Calculations on intermetallic Sr2AuAl3 in #69 with DFT (r2SCAN) yield an electrons per atom (filled shells, Au 5d) of 9.7, a band centre from the Fermi level (filled shells, Au 5d) of -4.76 eV, an electrons per atom (filled shells, Al 3p) of 2.6 and a band centre from the Fermi level (filled shells, Al 3p) of -1.91 eV.

Calculations on MgGeP in #166 with DFT (r2SCAN) yield an electrons per atom (filled shells, Ge 4s) of 1.4, a band centre from the Fermi level (filled shells, Ge 4s) of -9.21 eV, an electrons per atom (filled shells, Ge 4p) of 2.5, an electrons per atom (filled shells, P 3p) of 4.6 and a band centre from the Fermi level (filled shells, P 3p) of -2.69 eV.

With DFT (r2SCAN), we obtain for Y6Sc2Zn in P42/mnm an electrons per atom (filled shells, Y 4d) of 2.2, a band centre from the Fermi level (filled shells, Y 4d) of -1.00 eV, an electrons per atom (filled shells, Sc 3d) of 1.7, a band centre from the Fermi level (filled shells, Sc 3d) of -0.78 eV, an electrons per atom (filled shells, Zn 3d) of 9.9 and a band centre from the Fermi level (filled shells, Zn 3d) of -6.98 eV.

Calculations on V6IrGe in Pm-3 with DFT (r2SCAN) yield an electrons per atom (filled shells, Ge 4p) of 3.2 and a band centre from the Fermi level (filled shells, Ge 4p) of -3.99 eV.

With r2SCAN+U, we obtain for Ba2MgFe2B2P4O18 in #1 an electrons per atom (filled shells, P 3p) of 1.1, a band centre from the valence band top (filled shells, P 3p) of -7.17 eV, an electrons per atom (filled shells, O 2p) of 5.1 and a band centre from the valence band top (filled shells, O 2p) of -4.79 eV.

With DFT (r2SCAN), we obtain for Sr2In3Ga in Cm an electrons per atom (filled shells, Ga 4p) of 2.5 and a band centre from the Fermi level (filled shells, Ga 4p) of -2.62 eV.

Calculations on silver copper aluminum oxide (AgCuAl2O4) in #187 with DFT (r2SCAN) yield an electrons per atom (filled shells, O 2p) of 5.2 and a band centre from the valence band top (filled shells, O 2p) of -4.98 eV.

Calculations on barium ruthenium antimonide (BaRu2Sb2) in #139 with r2SCAN+rVV10 yield an electrons per atom (filled shells, Ba 5p) of 6.0, a band centre from the Fermi level (filled shells, Ba 5p) of -13.89 eV, an electrons per atom (filled shells, Ru 4d) of 7.7, a band centre from the Fermi level (filled shells, Ru 4d) of -2.20 eV, an electrons per atom (filled shells, Sb 5s) of 1.6 and a band centre from the Fermi level (filled shells, Sb 5s) of -10.10 eV.

Calculations on intermetallic Sc2HfCo3 in #164 with DFT (r2SCAN) yield an electrons per atom (filled shells, Sc 3d) of 2.0, a band centre from the Fermi level (filled shells, Sc 3d) of -1.88 eV, an electrons per atom (filled shells, Hf 5d) of 3.2, a band centre from the Fermi level (filled shells, Hf 5d) of -2.26 eV, an electrons per atom (filled shells, Co 3d) of 7.9 and a band centre from the Fermi level (filled shells, Co 3d) of -1.88 eV.

Calculations on HgSbF6 in #132 with DFT (r2SCAN) yield an electrons per atom (filled shells, F 2p) of 5.6 and a band centre from the valence band top (filled shells, F 2p) of -4.94 eV.

Calculations on Ba5TeS4 in #12 with r2SCAN+rVV10 yield an electrons per atom (filled shells, S 3p) of 5.5 and a band centre from the valence band top (filled shells, S 3p) of -1.27 eV.

Calculations on intermetallic ScIrPtGa in #47 with DFT (r2SCAN) yield an electrons per atom (filled shells, Ga 4s) of 1.2, a band centre from the Fermi level (filled shells, Ga 4s) of -7.68 eV, an electrons per atom (filled shells, Ga 4p) of 2.3 and a band centre from the Fermi level (filled shells, Ga 4p) of -4.30 eV.